Calculated properties

Calculations on monoclinic Sb2SeS2 (space group No. 12) with r2SCAN+rVV10 yield a conventional cell volume (Z = 4) of 530.6 Å³. With PET-OMat-S (machine-learned potential), we obtain for orthorhombic Zr2CrMnFe2 (space group No. 63) a unit cell volume of 348.6 Å³ and a number of atoms in the cell of 24. Calculations on triclinic AlInGa2PSb3 (space group No. 1) with r²SCAN yield a cell volume of 225.7 Å³ and a number of atoms in the cell of 8. Calculations on Li3BiZn2O6 (space group C2/m) with HSE06 yield a unit cell volume of 241.0 Å³ and a number of formula units Z of 2. Calculations on orthorhombic SrSeS (space group No. 63) with HSE06+D3 yield a volume of the unit cell (12 atoms) of 331.3 Å³. Calculations on NaTi2O4 (space group Fd-3m) with SevenNet-l3i5 (machine-learned potential) yield a cell volume of 662.4 Å³ and a number of formula units Z of 8. Calculations on rhombohedral In7Si (space group No. 160) with r²SCAN yield a cell volume V (hexagonal axes) of 605.5 Å³ and a number of formula units Z of 3. Calculations on stannite-type Cu2ZnSnS4 with BEEF-vdW yield a cell volume (Z = 2) of 333.9 Å³ and a volume per atom of 20.87 Å³. With SevenNet-l3i5 (machine-learned potential), we obtain for trigonal Pb3HfTi2O9 (space group No. 164) a unit cell volume of 198.8 Å³ and a number of formula units Z of 1. With PBE+SOC, we obtain for matlockite-type BaFBr (space group P4/nmm) a volume of the conventional unit cell (Z = 2) of 158.1 Å³. Calculations on monoclinic Cd6S4SeTe (space group No. 8) with r²SCAN yield a cell volume of 658.2 Å³ and a number of formula units Z of 2. With mBEEF, we obtain for hexagonal NbRuSi (space group No. 189) a conventional cell volume of 129.7 Å³, a number of formula units Z of 3 and a volume per atom of 14.41 Å³. With HSE06, we obtain for tetragonal CuGaBr4 (space group No. 112) a conventional cell volume of 378.8 Å³, a number of atoms in the cell of 12 and a volume per atom of 31.57 Å³. With r²SCAN, we obtain for orthorhombic Co5Ir4 (space group No. 63) a cell volume V of 448.9 Å³, a number of formula units Z of 4 and a volume per atom of 12.47 Å³. With r²SCAN, we obtain for tetragonal ScZrGe (space group No. 139) a unit cell volume (12 atoms) of 246.7 Å³. With r2SCAN+U, we obtain for triclinic Tl2Ba5Mn5(SO4)12 (space group No. 1) a unit cell volume (72 atoms) of 1039 Å³.